Simulation summary

DFT-PBEsol predicts that TiWInC (space group P-6m2) has a unit cell volume of 114.6 Å³ and a number of formula units Z of 2.
DFT-HSE06 gives Cu3NbTe2Se2 (space group Cmm2) a cell volume of 407.2 Å³ and a number of formula units Z of 2.
HSE06+D3(BJ) predicts that Ge2H7N3O2 (space group P-1) has a cell volume (Z = 2) of 300.4 Å³ and a volume per atom of 10.73 Å³.
DFT-r2SCAN predicts that HfTiGe2Si2 (space group F222) has a unit-cell volume of 381.7 Å³ and a number of atoms in the cell of 24.
r2SCAN+rVV10 gives AgBiHgI6 (space group C2) a unit cell volume of 669.4 Å³, a number of formula units Z of 2 and a volume per atom of 37.19 Å³.
DFT-r2SCAN gives Ba5CuC2O2 (space group P2/m) a volume of the unit cell (10 atoms) of 256.1 Å³.
SevenNet-0+D3(BJ) (machine-learned potential) gives ZrSeS (space group Cm) a unit cell volume (Z = 8) of 558.1 Å³.
DFT-HSE06 predicts that magnesium tetraboride (MgB4) (space group Pnma) has a unit cell volume of 176.5 Å³ and a number of atoms in the cell of 20.
SevenNet-l3i5 (machine-learned potential) gives thallium arsenic selenide (Tl3AsSe3) (space group R3m) a cell volume (hexagonal axes, Z = 3) of 665.9 Å³.
r2SCAN+rVV10 gives K2ZnTe2 (space group Ibam) a cell volume V of 696.2 Å³ and a number of formula units Z of 4.
PBE+D3(BJ) predicts that NaAuClI (space group Pmm2) has a unit cell volume (4 atoms) of 106.1 Å³.
DFT-r2SCAN predicts that CsTlO2 (space group R3m) has a unit cell volume (hexagonal axes, Z = 3) of 222.1 Å³.
DFT (LDA) gives Pb3Si5 (space group Cm) a conventional cell volume (Z = 2) of 403.0 Å³.
SevenNet-l3i5 (machine-learned potential) gives Re5In (space group Cmmm) a unit-cell volume of 191.7 Å³ and a number of formula units Z of 2.
r2SCAN+U gives 2H delafossite CuCoO2 a volume of the conventional unit cell of 78.48 Å³ and a number of formula units Z of 2.
HSE12 predicts that SrPdSn3 (space group I4mm) has a volume of the conventional unit cell (10 atoms) of 260.8 Å³.
SevenNet-0 (machine-learned potential) predicts that Cs2GaBSe6 (space group P2_1) has a unit cell volume (Z = 2) of 667.4 Å³.
DFT-HSE06 gives TaWRu4Pt2 (space group I4/mmm) a conventional cell volume of 229.6 Å³ and a number of atoms in the cell of 16.
DFT-r2SCAN gives ceria (cerium dioxide) (space group Fm-3m) a volume of the conventional unit cell of 160.8 Å³, a number of atoms in the cell of 12 and a volume per atom of 13.40 Å³.
PET-MAD-S 1.6 (machine-learned potential) predicts that GeSiN2O (space group Cm) has a unit cell volume (Z = 2) of 128.7 Å³.
DFT-HSE06 predicts that RhAgTe4 (space group P2/m) has a unit cell volume (6 atoms) of 160.9 Å³.
DFT-HSE06 predicts that KWF7 (space group R3m) has a cell volume (hexagonal axes, Z = 3) of 541.9 Å³.
PET-MAD-S 1.6 (machine-learned potential) predicts that AlGaF6 (space group R-3) has a volume of the conventional unit cell (hexagonal axes) of 264.5 Å³, a number of atoms in the cell of 24 and a volume per atom of 11.02 Å³.
DFT-PBEsol predicts that NiInGe (space group F-43m) has a conventional cell volume of 206.2 Å³, a number of atoms in the cell of 12 and a volume per atom of 17.18 Å³.
r2SCAN+rVV10 predicts that Ca3GeN (space group Pnma) has a unit cell volume (20 atoms) of 439.6 Å³.
DFT-PBE predicts that Fe8Ni15C6 (space group Fm-3m) has a volume of the conventional unit cell (116 atoms) of 1110 Å³.
r2SCAN+rVV10 gives Pb6Bi (space group R-3m) a volume of the unit cell (hexagonal axes) of 641.6 Å³ and a number of atoms in the cell of 21.
DFT-r2SCAN gives Y3Cu4Al2 (space group Amm2) a unit cell volume (18 atoms) of 334.4 Å³ and a volume per atom of 18.58 Å³.
DFT-HSE06 predicts that NiPd2In3 (space group P-3m1) has a unit cell volume (6 atoms) of 100.5 Å³ and a volume per atom of 16.76 Å³.
DFT-PBEsol predicts that CoNiSi4 (space group P4/mmm) has a volume of the conventional unit cell of 75.84 Å³, a number of formula units Z of 1 and a volume per atom of 12.64 Å³.
DFT-r2SCAN gives MnReO5 (space group P-1) a volume of the unit cell of 154.3 Å³ and a number of atoms in the cell of 14.
DFT-r2SCAN predicts that K2UTcO6 (space group R-3m) has a cell volume (hexagonal axes) of 919.8 Å³ and a number of formula units Z of 6.